DFT results

Formula	Space group	Case	Method	Heat of formation [eV atom⁻¹]	expt.
NbN	Fm-3m, No. 225	-	r²SCANh	-1.10	NbN (phase not stated): formation enthalpy = -236.4 kJ/mol (298.15 K)
Zr3W3Ir2	Pmm2, No. 25	-	hybrid DFT (HSE06)	-0.24	-
ZnCoPu2O8	Cmmm, No. 65	-	r²SCAN+U	-2.33	-
Cr2CuAs2	P3m1, No. 156	-	r²SCAN+rVV10	-0.29	-
V4MnRu	P4/mmm, No. 123	-	DFT (r2SCAN)	-0.28	-
TaRuCo2	I4/mmm, No. 139	-	SevenNet-0 (machine-learned potential)	-0.18	-
SrMg2Lu	P4/mmm, No. 123	-	DFT-PBEsol	-0.01	-
Sb0.5Bi1.5S3	Pnma, No. 62	randomly mixed alloy	r²SCAN+rVV10	-0.42	-